{"formula": "Ca4La2Co9Ni4Sb", "sg": "No. 140", "xc": "r²SCAN", "unit cell volume [Å³]": 1487, "number of formula units Z": 4}
{"formula": "CoRh", "sg": "No. 187", "xc": "PBE", "conventional cell volume (2 atoms) [Å³]": 25.66}
{"formula": "Y3Ni25", "sg": "No. 164", "xc": "r²SCAN", "conventional cell volume (Z = 2) [Å³]": 695.5}
{"formula": "K5As2O4(N3)3", "sg": "No. 1", "xc": "r2SCAN+rVV10", "unit-cell volume (Z = 1) [Å³]": 344.0, "volume per atom [Å³]": 17.20}
{"formula": "C16H11N5S2", "sg": "No. 2", "xc": "r2SCAN+rVV10", "conventional cell volume [Å³]": 710.6, "number of atoms in the cell": 68}
{"formula": "ScFe5", "sg": "No. 191", "xc": "r²SCAN", "unit cell volume [Å³]": 83.74, "number of atoms in the cell": 6, "volume per atom [Å³]": 13.96}
{"formula": "W6Mo", "sg": "R-3", "xc": "r²SCAN", "cell volume V (hexagonal axes) [Å³]": 334.6, "number of formula units Z": 3}
{"formula": "Na2LiFeF6", "sg": "No. 164", "xc": "PBE", "volume of the unit cell [Å³]": 133.7, "number of formula units Z": 1}
{"formula": "SrInRhO4", "sg": "P63mc", "xc": "r²SCAN", "unit cell volume [Å³]": 188.2, "number of formula units Z": 2, "volume per atom [Å³]": 13.44}
{"formula": "ordered In0.5Al0.5Sb", "sg": "No. 160", "xc": "PBE", "unit-cell volume (hexagonal axes) [Å³]": 398.6, "number of atoms in the cell": 12, "volume per atom [Å³]": 33.22}
{"formula": "SrNiBr6", "sg": "No. 148", "xc": "MS0", "unit cell volume (hexagonal axes) [Å³]": 717.7, "number of atoms in the cell": 24}
{"formula": "MgLaZn", "sg": "P-62m", "xc": "HSE06", "unit cell volume (9 atoms) [Å³]": 232.0}
{"formula": "wolframite NiWO4", "xc": "r²SCAN", "unit cell volume (Z = 2) [Å³]": 127.8}
{"formula": "SiTeS", "sg": "No. 2", "xc": "r2SCAN+D4", "cell volume V [Å³]": 358.2, "number of atoms in the cell": 12}
{"formula": "ordered Sn0.8Ge0.2Te", "sg": "No. 79", "xc": "HSE06", "cell volume V [Å³]": 628.3, "number of atoms in the cell": 20}
{"formula": "Sr2Pd4Ga3Si", "sg": "P-4m2", "xc": "r²SCAN", "unit-cell volume [Å³]": 196.0, "number of formula units Z": 1}
{"formula": "Ba2Zr2Co3O8", "sg": "No. 139", "xc": "PBEsol", "cell volume V (30 atoms) [Å³]": 401.2}
{"formula": "alpha-quartz SiO2", "xc": "WC", "unit-cell volume [Å³]": 108.4, "number of atoms in the cell": 9}
{"formula": "Na4SeS", "sg": "No. 123", "xc": "TPSS", "unit-cell volume [Å³]": 151.4, "number of formula units Z": 1}
{"formula": "rock salt TiN", "sg": "No. 225", "xc": "SCAN", "conventional cell volume (Z = 4) [Å³]": 75.88}
{"formula": "LaLuY2O6", "sg": "No. 8", "xc": "MACE-MPA-0+D3(BJ) (machine-learned potential)", "cell volume V (Z = 2) [Å³]": 279.4}
{"formula": "Ca2TiGeN4", "sg": "No. 82", "xc": "PBEsol", "unit cell volume [Å³]": 219.5, "number of formula units Z": 2}
{"formula": "CsNa2TaSe4", "sg": "I-42m", "xc": "r2SCAN+rVV10", "unit cell volume (Z = 2) [Å³]": 518.1}
{"formula": "Sr2CrS3", "sg": "No. 129", "xc": "r²SCAN", "cell volume [Å³]": 296.4, "number of atoms in the cell": 12}